ilmenite NaSbO3 (R-3); MACE-MPA-0 (machine-learned potential); unit cell volume (hexagonal axes, Z = 6) 400.8 Å³
tetragonal Cd4Cu5Mg (P4/mmm); DFT (r2SCAN); unit cell volume (10 atoms) 155.5 Å³
Cs2Co2O5 (R-3m); r2SCAN+U; unit cell volume (hexagonal axes) 512.2 Å³; number of formula units Z 3; volume per atom 18.97 Å³
monoclinic ZrHfSrBaO6 (P2/m); DFT (r2SCAN); unit cell volume 143.5 Å³; number of formula units Z 1; volume per atom 14.35 Å³
hexagonal Y3Li (P63/mmc); PET-OMat-S (machine-learned potential); unit cell volume (8 atoms) 238.4 Å³
orthorhombic In3AgTe5 (C222); DFT (r2SCAN); unit cell volume (36 atoms) 1279 Å³; volume per atom 35.54 Å³
tetragonal SnAg2BeTe4 (I-4); DFT (r2SCAN); unit cell volume 485.2 Å³; number of formula units Z 2
tetragonal TaHf (P4/mmm); MACE-MPA-0 (machine-learned potential); unit cell volume 40.34 Å³; number of atoms in the cell 2; volume per atom 20.17 Å³
orthorhombic AlMo3 (Immm); EAM (force field); unit cell volume (8 atoms) 129.0 Å³; volume per atom 16.12 Å³
Ca2Pd5P2 (P4/mmm); DFT (r2SCAN); unit cell volume 150.0 Å³; number of formula units Z 1
Ga5N2PSb2 (R3m); DFT (PBEsol); unit cell volume (hexagonal axes) 581.9 Å³; number of atoms in the cell 30
tetragonal Al2Pt9V (P4/mmm); DFT (r2SCAN); unit cell volume 176.8 Å³; number of atoms in the cell 12; volume per atom 14.73 Å³
trigonal BeSe (P-3m1); GFN1-xTB (tight binding); unit cell volume 76.83 Å³; number of atoms in the cell 4
tetragonal Pd8Ca (I4/mmm); DFT (r2SCAN); unit cell volume 285.3 Å³; number of formula units Z 2
Ag2Se (P212121); DFT (PBEsol); unit cell volume 228.6 Å³; number of atoms in the cell 12
SrMg3S4 (P4/mmm); DFT (PBEsol); unit cell volume (8 atoms) 160.9 Å³
tetragonal InIr4Sc5 (P4/mmm); DFT (r2SCAN); unit cell volume 178.9 Å³; number of atoms in the cell 10
cubic MnSr2SO6 (Fm-3m); DFT (PBEsol) (remark: not the ground state); unit cell volume 437.5 Å³; number of formula units Z 4; volume per atom 10.94 Å³
trigonal AlIn5Sb6 (P3m1); DFT (PBEsol); unit cell volume 404.8 Å³; number of formula units Z 1
orthorhombic Sc4PSb3 (Cmmm); mBEEF; unit cell volume (16 atoms) 376.6 Å³; volume per atom 23.54 Å³
tetragonal SnGeO4 (I-4m2); DFT (r2SCAN); unit cell volume (12 atoms) 144.6 Å³; volume per atom 12.05 Å³
tetragonal MoZrO4 (I41/amd); vdW-DF-cx; unit cell volume 249.4 Å³; number of atoms in the cell 24
cubic Sn4Au3CuMg4 (P-43m); DFT (PBE); unit cell volume (Z = 1) 267.8 Å³
tetragonal Ra3Tl2O6 (I4/mmm); DFT (r2SCAN); unit cell volume 428.1 Å³; number of atoms in the cell 22; volume per atom 19.46 Å³
tetragonal Hf2Te3 (P-4m2); rev-vdW-DF2; unit cell volume (5 atoms) 129.6 Å³
monoclinic BePaBaAs3 (P21/m); r2SCAN+rVV10; unit cell volume 321.2 Å³; number of formula units Z 2
cubic AlRuCoCr (F-43m); DFT (r2SCAN); unit cell volume 199.2 Å³; number of atoms in the cell 16
trigonal Ni3TeI5 (P31m); DFT (r2SCAN); unit cell volume (9 atoms) 274.6 Å³
cubic Cu4IrTa (F-43m); DFT (r2SCAN); unit cell volume 301.2 Å³; number of atoms in the cell 24
4H-SrMnO3 (P63/mmc); r2SCAN+U+rVV10; unit cell volume (20 atoms) 230.6 Å³
trigonal GaScAu2S4 (P-3m1); r2SCAN+D3(BJ); unit cell volume 167.8 Å³; number of atoms in the cell 8
tetragonal TlSbGe2N4 (I-4); DFT (PBEsol); unit cell volume (16 atoms) 234.0 Å³